Computed values

At the r²SCAN level, Rh2SbTe3 in Pm shows a single-crystal elastic constant C11 of 154 GPa, a single-crystal elastic constant C12 of 81.2 GPa, a single-crystal elastic constant C13 of 72.6 GPa, a single-crystal elastic constant C22 of 172 GPa, a single-crystal elastic constant C23 of 56.4 GPa and a single-crystal elastic constant C33 of 200 GPa.

According to r²SCAN, ZrCu7Ga5 in Imm2 has a single-crystal elastic constant C44 of 63.7 GPa, a single-crystal elastic constant C55 of 77.3 GPa and a single-crystal elastic constant C66 of 73.7 GPa.

At the r²SCAN level, Na5Er4Si4O16F in I-4 shows a single-crystal elastic constant C11 of 196 GPa, a single-crystal elastic constant C12 of 89.2 GPa, a single-crystal elastic constant C13 of 76.6 GPa, a single-crystal elastic constant C33 of 234 GPa, a single-crystal elastic constant C44 of 57.5 GPa and a single-crystal elastic constant C66 of 53.3 GPa.

According to r²SCAN, Ba4CaInAl5 in P-6m2 has a single-crystal elastic constant C11 of 59.9 GPa, a single-crystal elastic constant C12 of 9.0 GPa, a single-crystal elastic constant C13 of 18.0 GPa, a single-crystal elastic constant C33 of 62.6 GPa and a single-crystal elastic constant C44 of 13.2 GPa.

According to r2SCAN+rVV10, CuMnInTe3 in Cm has a single-crystal elastic constant C46 of -4.4 GPa.

According to r²SCAN, La6Mg2CoIr in I4/m has a single-crystal elastic constant C11 of 64.2 GPa, a single-crystal elastic constant C12 of 28.1 GPa, a single-crystal elastic constant C13 of 30.1 GPa, a single-crystal elastic constant C33 of 66.4 GPa, a single-crystal elastic constant C44 of 6.0 GPa and a single-crystal elastic constant C16 of 1.3 GPa.

According to r²SCAN, La3Co2Zn2 in C2/m has a single-crystal elastic constant C46 of -0.7 GPa.

At the r²SCAN level, AgCu3F7 in P-1 shows a single-crystal elastic constant C45 of -7.9 GPa, a single-crystal elastic constant C46 of -1.0 GPa and a single-crystal elastic constant C56 of -2.4 GPa.

At the r²SCAN level, LiAcBe2H8 in P-3 shows a single-crystal elastic constant C11 of 59.8 GPa, a single-crystal elastic constant C12 of 3.9 GPa, a single-crystal elastic constant C13 of 2.6 GPa, a single-crystal elastic constant C33 of 71.6 GPa, a single-crystal elastic constant C44 of 14.8 GPa and a single-crystal elastic constant C14 of 0.7 GPa.

At the r²SCAN level, AgNi2VS4 in P-42m shows a single-crystal elastic constant C11 of 93.7 GPa, a single-crystal elastic constant C12 of 18.3 GPa, a single-crystal elastic constant C13 of 17.6 GPa, a single-crystal elastic constant C33 of 71.4 GPa, a single-crystal elastic constant C44 of 4.8 GPa and a single-crystal elastic constant C66 of 14.4 GPa.

According to r²SCAN, CrV3Se6 in P-1 has a single-crystal elastic constant C11 of 115 GPa, a single-crystal elastic constant C12 of 45.4 GPa, a single-crystal elastic constant C13 of 40.6 GPa, a single-crystal elastic constant C22 of 111 GPa, a single-crystal elastic constant C23 of 37.2 GPa and a single-crystal elastic constant C33 of 87.6 GPa.

According to r²SCAN, epsilon-Mn4N has a single-crystal elastic constant C11 of 284 GPa, a single-crystal elastic constant C12 of 61.8 GPa and a single-crystal elastic constant C44 of 80.2 GPa.

According to r²SCAN, ordered Y3CTe1.5Se0.5 in C2/m has a single-crystal elastic constant C11 of 156 GPa, a single-crystal elastic constant C12 of 35.6 GPa, a single-crystal elastic constant C13 of 46.1 GPa, a single-crystal elastic constant C22 of 154 GPa, a single-crystal elastic constant C23 of 57.1 GPa and a single-crystal elastic constant C33 of 142 GPa.

At the r2SCAN+rVV10 level, Ba3Pd2Sb4 in C2/m shows a single-crystal elastic constant C44 of 21.4 GPa, a single-crystal elastic constant C55 of 29.3 GPa, a single-crystal elastic constant C66 of 21.5 GPa, a single-crystal elastic constant C15 of -11.8 GPa, a single-crystal elastic constant C25 of -13.1 GPa and a single-crystal elastic constant C35 of -9.3 GPa.

According to r²SCAN, Zr3Ti3Sn2Si in P-62m has a single-crystal elastic constant C11 of 215 GPa, a single-crystal elastic constant C12 of 71.3 GPa, a single-crystal elastic constant C13 of 92.8 GPa, a single-crystal elastic constant C33 of 148 GPa and a single-crystal elastic constant C44 of 91.2 GPa.

At the r²SCAN level, ScMgAgSn in Pmmm shows a single-crystal elastic constant C44 of 40.7 GPa, a single-crystal elastic constant C55 of 46.6 GPa and a single-crystal elastic constant C66 of 57.5 GPa.

At the r²SCAN level, Sr2CaYS4 in P2/m shows a single-crystal elastic constant C11 of 119 GPa, a single-crystal elastic constant C12 of 32.3 GPa, a single-crystal elastic constant C13 of 42.8 GPa, a single-crystal elastic constant C22 of 119 GPa, a single-crystal elastic constant C23 of 44.2 GPa and a single-crystal elastic constant C33 of 112 GPa.

At the r²SCAN level, KHoMo2O8 in Pbcn shows a single-crystal elastic constant C44 of 17.6 GPa, a single-crystal elastic constant C55 of 24.2 GPa and a single-crystal elastic constant C66 of 11.9 GPa.

At the r²SCAN level, Y5RuCu4 in P4/mmm shows a single-crystal elastic constant C11 of 142 GPa, a single-crystal elastic constant C12 of 52.1 GPa, a single-crystal elastic constant C13 of 52.9 GPa, a single-crystal elastic constant C33 of 132 GPa, a single-crystal elastic constant C44 of 37.8 GPa and a single-crystal elastic constant C66 of 33.6 GPa.

According to r²SCAN, Pd4Pt4Sb in I4/mmm has a single-crystal elastic constant C11 of 300 GPa, a single-crystal elastic constant C12 of 147 GPa, a single-crystal elastic constant C13 of 192 GPa, a single-crystal elastic constant C33 of 255 GPa, a single-crystal elastic constant C44 of 71.5 GPa and a single-crystal elastic constant C66 of 25.7 GPa.

According to r2SCAN+rVV10, CsZrPS5 in P-1 has a single-crystal elastic constant C24 of 2.6 GPa, a single-crystal elastic constant C25 of -0.6 GPa, a single-crystal elastic constant C26 of -1.1 GPa, a single-crystal elastic constant C34 of 6.1 GPa, a single-crystal elastic constant C35 of 1.6 GPa and a single-crystal elastic constant C36 of -1.9 GPa.

At the r²SCAN level, SrPdPt2Ge2 in P-3m1 shows a single-crystal elastic constant C11 of 204 GPa, a single-crystal elastic constant C12 of 111 GPa, a single-crystal elastic constant C13 of 64.4 GPa, a single-crystal elastic constant C33 of 113 GPa, a single-crystal elastic constant C44 of 39.5 GPa and a single-crystal elastic constant C14 of 23.1 GPa.

According to r2SCAN+rVV10, HgAsP in Cm has a single-crystal elastic constant C46 of 1.6 GPa.

At the r²SCAN level, YPt8P2 in C2/m shows a single-crystal elastic constant C44 of 56.7 GPa, a single-crystal elastic constant C55 of 61.6 GPa, a single-crystal elastic constant C66 of 69.8 GPa, a single-crystal elastic constant C15 of -0.2 GPa, a single-crystal elastic constant C25 of -10.0 GPa and a single-crystal elastic constant C35 of 13.2 GPa.